With r2SCAN+rVV10, we obtain for Mg3Al2Se6 (R3) (at 300 K) a median free path (heat carriers) of 74 nm, a median speed (heat carriers) of 2.0 km/s and a median lifetime (heat carriers) of 35 ps.
With r2SCAN, we obtain for Zn3V2O8 (Cmce) (at 300 K) a median free path (heat carriers) of 31 nm, a median speed (heat carriers) of 3.2 km/s and a median lifetime (heat carriers) of 7.4 ps.
Calculations on CaTeO3 (calcium tellurite) (P21) (at 300 K) with r2SCAN yield a median free path (heat carriers) of 25 nm, a median speed (heat carriers) of 2.0 km/s and a median lifetime (heat carriers) of 12 ps.
Calculations on BaAl2Si2O8 (C2/c) (at 600 K) with r2SCAN yield a median free path (heat carriers) of 1.8 nm, a median speed (heat carriers) of 2.2 km/s and a median lifetime (heat carriers) of 1.2 ps.
Calculations on InGaO3 (R-3) (at 300 K) with r2SCAN yield a median free path (heat carriers) of 93 nm, a median speed (heat carriers) of 3.5 km/s and a median lifetime (heat carriers) of 22 ps.
Calculations on NiWO4 (C2/m) (at 600 K) with r2SCAN+U yield a median free path (heat carriers) of 30 nm, a median speed (heat carriers) of 2.6 km/s and a median lifetime (heat carriers) of 7.1 ps.
Calculations on Gd3BiO3 (C2/m) (at 600 K) with r2SCAN yield a median free path (heat carriers) of 12 nm, a median speed (heat carriers) of 2.0 km/s and a median lifetime (heat carriers) of 5.9 ps.
Calculations on matlockite-type terbium oxychloride (at 600 K) with r2SCAN yield a median free path (heat carriers) of 3.9 nm, a median speed (heat carriers) of 2.6 km/s and a median lifetime (heat carriers) of 1.7 ps.
With r2SCAN, we obtain for BeAl2S4 (I-42m) (at 300 K) a median free path (heat carriers) of 130 nm, a median speed (heat carriers) of 3.9 km/s and a median lifetime (heat carriers) of 30 ps.
Calculations on CoCrWO6 (P42nm) (at 300 K) with r2SCAN+U yield a median free path (heat carriers) of 130 nm, a median speed (heat carriers) of 3.7 km/s and a median lifetime (heat carriers) of 31 ps.
Calculations on La2NTeF (I-4m2) (at 600 K) with r2SCAN yield a median free path (heat carriers) of 7.4 nm, a median speed (heat carriers) of 2.2 km/s and a median lifetime (heat carriers) of 3.4 ps.
Calculations on In2S3 (indium(III) sulfide) (I41/amd) (at 300 K) with r2SCAN yield a median free path (heat carriers) of 80 nm, a median speed (heat carriers) of 2.4 km/s and a median lifetime (heat carriers) of 35 ps.
Calculations on beta-hafnium molybdate (at 300 K) with r2SCAN yield a median free path (heat carriers) of 15 nm, a median speed (heat carriers) of 2.6 km/s and a median lifetime (heat carriers) of 5.5 ps.
Calculations on Sb3O4F (P21/c) (at 600 K) with r2SCAN yield a median free path (heat carriers) of 8.6 nm, a median speed (heat carriers) of 1.5 km/s and a median lifetime (heat carriers) of 5.2 ps.
With r2SCAN+U, we obtain for CuNiO2 (C2/m) (at 300 K) a median free path (heat carriers) of 78 nm, a median speed (heat carriers) of 3.5 km/s and a median lifetime (heat carriers) of 20 ps.
Calculations on Ba2Cu(PO4)2 (C2/m) (at 600 K) with r2SCAN yield a median free path (heat carriers) of 7.2 nm, a median speed (heat carriers) of 2.5 km/s and a median lifetime (heat carriers) of 2.7 ps.
With r2SCAN, we obtain for Lu6WO12 (R-3) (at 300 K) a median free path (heat carriers) of 52 nm, a median speed (heat carriers) of 2.5 km/s and a median lifetime (heat carriers) of 15 ps.
With r2SCAN+rVV10, we obtain for Cs2CoFeS4 (Fddd) (at 300 K) (remark: These force constants put the top of the spectrum at 387 cm⁻¹, where frozen waves give 444, so the fit is doubtful) a median free path (heat carriers) of 7.5 nm, a median speed (heat carriers) of 1.9 km/s and a median lifetime (heat carriers) of 4.8 ps.
Calculations on PrCuS2 (P21/c) (at 300 K) with r2SCAN yield a median free path (heat carriers) of 26 nm, a median speed (heat carriers) of 2.5 km/s and a median lifetime (heat carriers) of 8.3 ps.
With r2SCAN+U, we obtain for SrZnMn(PO4)2 (P-1) (at 300 K) a median free path (heat carriers) of 24 nm, a median speed (heat carriers) of 2.8 km/s and a median lifetime (heat carriers) of 7.4 ps.
Calculations on Sr2FeTaO6 (P21/c) (at 300 K) with r2SCAN+U yield a median free path (heat carriers) of 4.0 nm, a median speed (heat carriers) of 2.5 km/s and a median lifetime (heat carriers) of 2.2 ps.
Calculations on CoInGaO4 (Imma) (at 600 K) with r2SCAN+U yield a median free path (heat carriers) of 72 nm, a median speed (heat carriers) of 3.3 km/s and a median lifetime (heat carriers) of 20 ps.
With r2SCAN, we obtain for Ca4PtO6 (R-3c) (at 300 K) a median free path (heat carriers) of 16 nm, a median speed (heat carriers) of 3.1 km/s and a median lifetime (heat carriers) of 4.2 ps.
Calculations on Zn2Sc2O5 (R3m) (at 300 K) with r2SCAN yield a median free path (heat carriers) of 32 nm, a median speed (heat carriers) of 3.2 km/s and a median lifetime (heat carriers) of 11 ps.
With r2SCAN+rVV10, we obtain for indium(III) antimonide-IV (Cmcm) (at 300 K) a median free path (heat carriers) of 6.9 nm, a median speed (heat carriers) of 1.8 km/s and a median lifetime (heat carriers) of 3.4 ps.
Calculations on double perovskite Ba2CaIrO6 (at 300 K) with r2SCAN yield a median free path (heat carriers) of 6.3 nm, a median speed (heat carriers) of 2.5 km/s and a median lifetime (heat carriers) of 3.9 ps.
With r2SCAN+U, we obtain for Sr2MnHfO6 (I4/m) (at 300 K) a median free path (heat carriers) of 3.1 nm, a median speed (heat carriers) of 2.6 km/s and a median lifetime (heat carriers) of 1.4 ps.
With r2SCAN, we obtain for Cu3NbSe3S (R3m) (at 300 K) a median free path (heat carriers) of 65 nm, a median speed (heat carriers) of 1.9 km/s and a median lifetime (heat carriers) of 30 ps.
With r2SCAN+rVV10, we obtain for LaGaSe2 (Cm) (at 300 K) a median free path (heat carriers) of 31 nm, a median speed (heat carriers) of 2.2 km/s and a median lifetime (heat carriers) of 13 ps.
With r2SCAN+rVV10, we obtain for CuSO4 (copper(II) sulfate) (P21/m) (at 300 K) a median free path (heat carriers) of 7.6 nm, a median speed (heat carriers) of 2.0 km/s and a median lifetime (heat carriers) of 3.3 ps.
Calculations on Sr2Mn3(HPO4)2(PO4)2 (P21/c) (at 300 K) with r2SCAN+U yield a median free path (heat carriers) of 6.9 nm, a median speed (heat carriers) of 2.6 km/s and a median lifetime (heat carriers) of 2.5 ps.
With r2SCAN, we obtain for GeSi (P-3m1) (at 300 K) a median free path (heat carriers) of 240 nm, a median speed (heat carriers) of 3.4 km/s and a median lifetime (heat carriers) of 80 ps.